First-principles data

Compound; Method; Work of separation [J/m²]; Shortest distance across [Å]; Contact potential [eV]
scandium diboride (10-11) [P6/mmm] deposited on titanium nitride (100) [Fm-3m]; r²SCAN+rVV10; 2.20; 1.54; 0.971